{"formula": "Sr4SeS3", "sg": "P4/mmm", "xc": "r2SCAN+rVV10", "rms displacement along one axis at 0 K (Sr) [Å]": 0.042, "rms displacement along one axis at 0 K (Se) [Å]": 0.042, "rms displacement along one axis at 0 K (S) [Å]": 0.054}
{"formula": "cubic ordered Mg₀.₇₅Hg₀.₂₅S", "sg": "P4̄3m", "xc": "DFT (r2SCAN)", "rms displacement along one axis at 0 K (Mg) [Å]": 0.060, "rms displacement along one axis at 0 K (Hg) [Å]": 0.044, "rms displacement along one axis at 0 K (S) [Å]": 0.054}
{"formula": "VRhAs", "sg": "Pnma", "xc": "DFT (r2SCAN)", "rms displacement along one axis at 0 K (V) [Å]": 0.043, "rms displacement along one axis at 0 K (Rh) [Å]": 0.033, "rms displacement along one axis at 0 K (As) [Å]": 0.035}
{"formula": "orthorhombic Sm₂SiO₄Se", "sg": "Pbcm", "xc": "DFT (r2SCAN)", "rms displacement along one axis at 0 K (Sm) [Å]": 0.033, "rms displacement along one axis at 0 K (Si) [Å]": 0.039, "rms displacement along one axis at 0 K (O) [Å]": 0.053, "rms displacement along one axis at 0 K (Se) [Å]": 0.043}
{"formula": "rhombohedral ordered Cd₀.₈Zn₀.₂Te", "sg": "R3m", "xc": "r2SCAN+rVV10", "rms displacement along one axis at 0 K (Cd) [Å]": 0.049, "rms displacement along one axis at 0 K (Zn) [Å]": 0.053, "rms displacement along one axis at 0 K (Te) [Å]": 0.043}
{"formula": "hexagonal K₃GdSi₂O₇", "sg": "P6₃/mcm", "xc": "DFT (r2SCAN)", "rms displacement along one axis at 0 K (K) [Å]": 0.062, "rms displacement along one axis at 0 K (Gd) [Å]": 0.031, "rms displacement along one axis at 0 K (Si) [Å]": 0.042, "rms displacement along one axis at 0 K (O) [Å]": 0.066}
{"formula": "Cd2GeP4", "sg": "Pnma", "xc": "DFT (r2SCAN)", "rms displacement along one axis at 0 K (Cd) [Å]": 0.045, "rms displacement along one axis at 0 K (Ge) [Å]": 0.041, "rms displacement along one axis at 0 K (P) [Å]": 0.050}
{"formula": "tetragonal Cs₃MgH₅", "sg": "I4/mcm", "xc": "DFT (r2SCAN)", "rms displacement along one axis at 0 K (Cs) [Å]": 0.054, "rms displacement along one axis at 0 K (Mg) [Å]": 0.071, "rms displacement along one axis at 0 K (H) [Å]": 0.182}
{"formula": "orthorhombic AgHg₂PO₄", "sg": "Pbam", "xc": "DFT (r2SCAN)", "rms displacement along one axis at 0 K (Ag) [Å]": 0.047, "rms displacement along one axis at 0 K (Hg) [Å]": 0.039, "rms displacement along one axis at 0 K (P) [Å]": 0.042, "rms displacement along one axis at 0 K (O) [Å]": 0.062}
{"formula": "tetragonal SrAg₂Si₂", "sg": "I4/mmm", "xc": "DFT (r2SCAN)", "rms displacement along one axis at 0 K (Sr) [Å]": 0.041, "rms displacement along one axis at 0 K (Ag) [Å]": 0.043, "rms displacement along one axis at 0 K (Si) [Å]": 0.052}
{"formula": "NaSr3PdO6", "sg": "R-3c", "xc": "DFT (r2SCAN)", "rms displacement along one axis at 0 K (Na) [Å]": 0.060, "rms displacement along one axis at 0 K (Sr) [Å]": 0.039, "rms displacement along one axis at 0 K (Pd) [Å]": 0.030, "rms displacement along one axis at 0 K (O) [Å]": 0.058}
{"formula": "trigonal Bi₂Sn₂Se₅", "sg": "P3̄m1", "xc": "r2SCAN+rVV10", "rms displacement along one axis at 0 K (Bi) [Å]": 0.038, "rms displacement along one axis at 0 K (Sn) [Å]": 0.045, "rms displacement along one axis at 0 K (Se) [Å]": 0.046}